* Sr₄OI₆ in P6₃mc, No. 186: r2SCAN+rVV10 net magnetization 0.00 Bohr magnetons per atom
* SrHgPb in P63mc: DFT (LDA) net magnetization 0.00 Bohr magnetons per atom
* NaBeF₃ in Pnma, No. 62: r2SCAN+rVV10 net magnetization 0.00 Bohr magnetons per atom
* Sm₂Zn₆Ge₃ in P6̄2m, No. 189: DFT-PBE (remark: 4f moments left out) net magnetization 0.00 Bohr magnetons per atom
* V₃CN in Pnnm, No. 58: DFT-r2SCAN net magnetization 0.00 Bohr magnetons per atom
* mertieite (Pd₈Sb₃): DFT-r2SCAN net magnetization 0.00 Bohr magnetons per atom
* FeNiGe in Cmcm, No. 63: DFT-r2SCAN net magnetization 0.00 Bohr magnetons per atom
* InGaS₂ in Pmn2₁, No. 31: DFT-r2SCAN net magnetization 0.00 Bohr magnetons per atom